{"formula": "AuAsF₆", "sg": "C2/c", "xc": "r²SCAN shifted to the HSE06 gap", "energy at which direct absorption first reaches 1 per micrometre [eV]": 3.68, "calculated energy difference ΔE (absorption onset minus band gap) [eV]": 0.28, "energy at which direct absorption first reaches 10 per micrometre [eV]": 7.53, "direct optical absorption coefficient α at λ = 589 nm [per μm]": 0.00, "limiting efficiency of a 0.5-micrometre-thick solar cell based on the direct absorption spectrum [%]": 0.6}
{"formula": "C₄₀H₂₄N₆O₈Zn₂", "sg": "P1̄", "xc": "r²SCAN+rVV10 shifted to the HSE06 gap", "energy at which direct absorption first reaches 1 per micrometre [eV]": 3.69, "calculated energy difference ΔE (absorption onset minus band gap) [eV]": 0.11, "energy at which direct absorption first reaches 10 per micrometre [eV]": 3.74, "direct optical absorption coefficient α at λ = 589 nm [per μm]": 0.00, "limiting efficiency of a 0.5-micrometre-thick solar cell based on the direct absorption spectrum [%]": 0.6}
{"formula": "lutetium arsenate", "sg": "I4₁/amd", "xc": "r²SCAN shifted to the HSE06 gap", "energy at which direct absorption first reaches 1 per micrometre [eV]": 6.21, "calculated energy difference ΔE (absorption onset minus band gap) [eV]": 0.23, "energy at which direct absorption first reaches 10 per micrometre [eV]": 7.06, "direct optical absorption coefficient α at λ = 589 nm [per μm]": 0.00, "limiting efficiency of a 0.5-micrometre-thick solar cell based on the direct absorption spectrum [%]": 0.0}
{"formula": "ordered Rb₀.₅Na₀.₅FeCl₄", "sg": "C2/m", "xc": "r²SCAN+U+rVV10 shifted to the HSE06 gap", "energy at which direct absorption first reaches 1 per micrometre [eV]": 3.73, "calculated energy difference ΔE (absorption onset minus band gap) [eV]": 0.07, "energy at which direct absorption first reaches 10 per micrometre [eV]": 3.88, "direct optical absorption coefficient α at λ = 589 nm [per μm]": 0.00, "limiting efficiency of a 0.5-micrometre-thick solar cell based on the direct absorption spectrum [%]": 0.5}
{"formula": "NaTaSb2O8", "sg": "Cmmm", "xc": "r²SCAN shifted to the HSE06 gap", "energy at which direct absorption first reaches 1 per micrometre [eV]": 4.10, "calculated energy difference ΔE (absorption onset minus band gap) [eV]": 0.66, "energy at which direct absorption first reaches 10 per micrometre [eV]": 5.05, "direct optical absorption coefficient α at λ = 589 nm [per μm]": 0.00, "limiting efficiency of a 0.5-micrometre-thick solar cell based on the direct absorption spectrum [%]": 0.1}
{"formula": "rhodium trifluoride", "sg": "Cmc2₁", "xc": "r²SCAN shifted to the HSE06 gap", "energy at which direct absorption first reaches 1 per micrometre [eV]": 2.77, "calculated energy difference ΔE (absorption onset minus band gap) [eV]": 0.11, "energy at which direct absorption first reaches 10 per micrometre [eV]": 3.02, "direct optical absorption coefficient α at λ = 589 nm [per μm]": 0.00, "limiting efficiency of a 0.5-micrometre-thick solar cell based on the direct absorption spectrum [%]": 7.2}
{"formula": "C₅H₁₁Cl₂O₃V", "sg": "P1̄", "xc": "r²SCAN+rVV10 shifted to the HSE06 gap", "energy at which direct absorption first reaches 1 per micrometre [eV]": 3.44, "calculated energy difference ΔE (absorption onset minus band gap) [eV]": 0.03, "energy at which direct absorption first reaches 10 per micrometre [eV]": 3.91, "direct optical absorption coefficient α at λ = 589 nm [per μm]": 0.00, "limiting efficiency of a 0.5-micrometre-thick solar cell based on the direct absorption spectrum [%]": 1.3}
{"formula": "VOF2", "sg": "Cc", "xc": "r²SCAN+U shifted to the HSE06 gap", "energy at which direct absorption first reaches 1 per micrometre [eV]": 4.55, "calculated energy difference ΔE (absorption onset minus band gap) [eV]": 0.88, "energy at which direct absorption first reaches 10 per micrometre [eV]": 5.70, "direct optical absorption coefficient α at λ = 589 nm [per μm]": 0.00, "limiting efficiency of a 0.5-micrometre-thick solar cell based on the direct absorption spectrum [%]": 0.2}
{"formula": "Ac₆UO₁₂", "sg": "R3̄", "xc": "r²SCAN shifted to the HSE06 gap", "energy at which direct absorption first reaches 1 per micrometre [eV]": 4.32, "calculated energy difference ΔE (absorption onset minus band gap) [eV]": 0.72, "energy at which direct absorption first reaches 10 per micrometre [eV]": 4.91, "direct optical absorption coefficient α at λ = 589 nm [per μm]": 0.00, "limiting efficiency of a 0.5-micrometre-thick solar cell based on the direct absorption spectrum [%]": 0.2}
{"formula": "BaSrMn₂O₅", "sg": "P4/mmm", "xc": "r²SCAN+U shifted to the HSE06 gap", "energy at which direct absorption first reaches 1 per micrometre [eV]": 3.14, "calculated energy difference ΔE (absorption onset minus band gap) [eV]": 0.28, "energy at which direct absorption first reaches 10 per micrometre [eV]": 3.59, "direct optical absorption coefficient α at λ = 589 nm [per μm]": 0.00, "limiting efficiency of a 0.5-micrometre-thick solar cell based on the direct absorption spectrum [%]": 3.0}
{"formula": "strontium pyrotantalate", "sg": "Cmcm", "xc": "r²SCAN shifted to the HSE06 gap", "energy at which direct absorption first reaches 1 per micrometre [eV]": 5.15, "calculated energy difference ΔE (absorption onset minus band gap) [eV]": 0.68, "energy at which direct absorption first reaches 10 per micrometre [eV]": 5.50, "direct optical absorption coefficient α at λ = 589 nm [per μm]": 0.00, "limiting efficiency of a 0.5-micrometre-thick solar cell based on the direct absorption spectrum [%]": 0.0}
{"formula": "LiCeBe₂H₈", "sg": "P3̄", "xc": "r²SCAN shifted to the HSE06 gap", "energy at which direct absorption first reaches 1 per micrometre [eV]": 3.39, "calculated energy difference ΔE (absorption onset minus band gap) [eV]": 0.00, "energy at which direct absorption first reaches 10 per micrometre [eV]": 5.91, "direct optical absorption coefficient α at λ = 589 nm [per μm]": 0.00, "limiting efficiency of a 0.5-micrometre-thick solar cell based on the direct absorption spectrum [%]": 0.9}
{"formula": "C₁₂H₈N₂O₄Pd", "sg": "P2₁/c", "xc": "r²SCAN+rVV10 shifted to the HSE06 gap", "energy at which direct absorption first reaches 1 per micrometre [eV]": 3.55, "calculated energy difference ΔE (absorption onset minus band gap) [eV]": 0.01, "energy at which direct absorption first reaches 10 per micrometre [eV]": 4.43, "direct optical absorption coefficient α at λ = 589 nm [per μm]": 0.00, "limiting efficiency of a 0.5-micrometre-thick solar cell based on the direct absorption spectrum [%]": 1.0}
{"formula": "Fe₂Pd(P₂O₇)₂", "sg": "P2₁/c", "xc": "r²SCAN+U shifted to the HSE06 gap", "energy at which direct absorption first reaches 1 per micrometre [eV]": 3.38, "calculated energy difference ΔE (absorption onset minus band gap) [eV]": 0.00, "energy at which direct absorption first reaches 10 per micrometre [eV]": 3.54, "direct optical absorption coefficient α at λ = 589 nm [per μm]": 0.00, "limiting efficiency of a 0.5-micrometre-thick solar cell based on the direct absorption spectrum [%]": 1.8}
{"formula": "Tl₂SrSnCl₆", "sg": "R3", "xc": "r²SCAN+rVV10 shifted to the HSE06 gap", "energy at which direct absorption first reaches 1 per micrometre [eV]": 4.11, "calculated energy difference ΔE (absorption onset minus band gap) [eV]": 0.11, "energy at which direct absorption first reaches 10 per micrometre [eV]": 4.49, "direct optical absorption coefficient α at λ = 589 nm [per μm]": 0.00, "limiting efficiency of a 0.5-micrometre-thick solar cell based on the direct absorption spectrum [%]": 0.0}
{"formula": "Mn(BH4)2", "sg": "I41/acd", "xc": "r²SCAN shifted to the HSE06 gap", "energy at which direct absorption first reaches 1 per micrometre [eV]": 5.53, "calculated energy difference ΔE (absorption onset minus band gap) [eV]": 0.17, "energy at which direct absorption first reaches 10 per micrometre [eV]": 5.74, "direct optical absorption coefficient α at λ = 589 nm [per μm]": 0.00, "limiting efficiency of a 0.5-micrometre-thick solar cell based on the direct absorption spectrum [%]": 0.0}